r2SCAN meta-GGA predicts that Ba3Lu4O9 (R3, rhombohedral) has a barium 5p occupation number per atom of 5.9, an occupied Ba 5p band center relative to the valence band maximum of -11.19 eV, a lutetium 5d occupation number per atom of 1.3, an occupied Lu 5d band center relative to the valence band maximum of -2.32 eV, a lutetium 4f occupation number per atom of 14 and an occupied Lu 4f band center relative to the valence band maximum of -1.56 eV.

r2SCAN meta-GGA predicts that AgAu (Pmma, orthorhombic) has a silver 4d occupation number per atom of 9.9, a band center ε_4d − E_F of occupied Ag states of -4.58 eV, a gold 5d occupation number per atom of 9.8 and a band center ε_5d − E_F of occupied Au states of -4.28 eV.

r2SCAN meta-GGA predicts that Li4ReO5 (P-1) has a rhenium 5d occupation number per atom of 4.1, an occupied Re 5d band center relative to the valence band maximum of -6.27 eV, an oxygen 2p occupation number per atom of 5.1 and an occupied O 2p band center relative to the valence band maximum of -4.54 eV.

r2SCAN+rVV10 gives C16H12ClFO2S (P-1) a sulfur 3p occupation number per atom of 2.8, an occupied S 3p band center relative to the valence band maximum of -5.24 eV, a chlorine 3p occupation number per atom of 5.1, an occupied Cl 3p band center relative to the valence band maximum of -3.31 eV, a fluorine 2p occupation number per atom of 5.3 and an occupied F 2p band center relative to the valence band maximum of -6.28 eV.

r2SCAN meta-GGA gives In2PaNbO8 (Cmmm, orthorhombic) a protactinium 5f occupation number per atom of 1.5, an occupied Pa 5f band center relative to the valence band maximum of -1.86 eV, a niobium 4d occupation number per atom of 2.5, an occupied Nb 4d band center relative to the valence band maximum of -3.50 eV, an oxygen 2p occupation number per atom of 4.8 and an occupied O 2p band center relative to the valence band maximum of -2.19 eV.

r2SCAN meta-GGA gives Mg6MnS8 (Fm-3m, cubic) a manganese 3d occupation number per atom of 5.3, an occupied Mn 3d band center relative to the valence band maximum of -3.07 eV, a sulfur 3p occupation number per atom of 5.3 and an occupied S 3p band center relative to the valence band maximum of -2.21 eV.

r2SCAN meta-GGA gives Ca3Zn3In8 (Immm) a zinc 3d occupation number per atom of 10, a band center ε_3d − E_F of occupied Zn states of -7.78 eV, an indium 5s occupation number per atom of 1.2, a band center ε_5s − E_F of occupied In states of -5.76 eV, an indium 5p occupation number per atom of 2.5 and a band center ε_5p − E_F of occupied In states of -3.00 eV.

r2SCAN+rVV10 gives C8H6N2O3 (P21/c, monoclinic) a nitrogen 2p occupation number per atom of 3.3 and an occupied N 2p band center relative to the valence band maximum of -5.60 eV.

r2SCAN meta-GGA gives LaRuGa6 (P4/mmm, tetragonal) a lanthanum 5d occupation number per atom of 2.1, a band center ε_5d − E_F of occupied La states of -2.51 eV, a lanthanum 4f occupation number per atom of 0.2, a band center ε_4f − E_F of occupied La states of -1.30 eV, a ruthenium 4d occupation number per atom of 7.6 and a band center ε_4d − E_F of occupied Ru states of -2.00 eV.

r2SCAN meta-GGA predicts that Rb2PbNb2O7 (Imm2) has a niobium 4d occupation number per atom of 2.6, an occupied Nb 4d band center relative to the valence band maximum of -3.56 eV, an oxygen 2p occupation number per atom of 4.9 and an occupied O 2p band center relative to the valence band maximum of -2.21 eV.

r2SCAN meta-GGA gives Zr6PtAs2 (P-62m) a zirconium 4d occupation number per atom of 3.1, a band center ε_4d − E_F of occupied Zr states of -1.85 eV, a platinum 5d occupation number per atom of 8.7, a band center ε_5d − E_F of occupied Pt states of -4.47 eV, an arsenic 4s occupation number per atom of 1.5 and a band center ε_4s − E_F of occupied As states of -11.63 eV.

r2SCAN meta-GGA predicts that CaNb4O8 (Cm) has a niobium 4d occupation number per atom of 3.0, a band center ε_4d − E_F of occupied Nb states of -5.41 eV, an oxygen 2p occupation number per atom of 4.9 and a band center ε_2p − E_F of occupied O states of -6.09 eV.

r2SCAN meta-GGA gives LaCu2GaAl (I-4m2, tetragonal) a gallium 4s occupation number per atom of 1.2, a band center ε_4s − E_F of occupied Ga states of -6.36 eV, a gallium 4p occupation number per atom of 2.5, a band center ε_4p − E_F of occupied Ga states of -2.84 eV, an aluminum 3p occupation number per atom of 2.3 and a band center ε_3p − E_F of occupied Al states of -2.96 eV.

r2SCAN meta-GGA predicts that BaPt4In6 (P-6m2, hexagonal) has a barium 5p occupation number per atom of 5.9, a band center ε_5p − E_F of occupied Ba states of -13.58 eV, a platinum 5d occupation number per atom of 9.1, a band center ε_5d − E_F of occupied Pt states of -3.30 eV, an indium 5s occupation number per atom of 1.1 and a band center ε_5s − E_F of occupied In states of -5.81 eV.

r2SCAN meta-GGA gives Sc3Pd5Ag (P63/mcm) a scandium 3d occupation number per atom of 1.7, a band center ε_3d − E_F of occupied Sc states of -2.79 eV, a palladium 4d occupation number per atom of 9.3, a band center ε_4d − E_F of occupied Pd states of -3.41 eV, a silver 4d occupation number per atom of 9.8 and a band center ε_4d − E_F of occupied Ag states of -5.13 eV.

r2SCAN meta-GGA predicts that La2TiRh3Ge4 (P-4m2) has a rhodium 4d occupation number per atom of 8.4, a band center ε_4d − E_F of occupied Rh states of -2.60 eV, a germanium 4s occupation number per atom of 1.4, a band center ε_4s − E_F of occupied Ge states of -8.90 eV, a germanium 4p occupation number per atom of 2.8 and a band center ε_4p − E_F of occupied Ge states of -3.04 eV.